Computed values

We ran HSE on CaFeO3 (Pnma) and found that its calculated VBM–CBM gap is 0.00 eV.

When Y5CuIn4 (P4/mmm) is calculated with HSE, the calculated VBM–CBM gap is 0.00 eV.

We ran DD-RSH-CAM on Cs2HfO3 (Cmcm) and found that its calculated VBM–CBM gap is 6.98 eV.

We ran r2SCAN+D3(BJ) on Ti3Cu3SiGe2 (P-62m) (on the lattice of Sc3Cu3SiGe2) and found that its calculated VBM–CBM gap is 0.00 eV.

When AgAlSiS4 (I-4) is calculated with HSE, the calculated VBM–CBM gap is 4.07 eV.

We ran HSE on LaBeH5 (Imm2) and found that its calculated VBM–CBM gap is 0.00 eV.

When Ba3PtSe2 (Immm) is calculated with r2SCAN+rVV10, the calculated VBM–CBM gap is 2.33 eV.

When Sr3SeO6 (Cc) is calculated with HSE, the calculated VBM–CBM gap is 4.44 eV.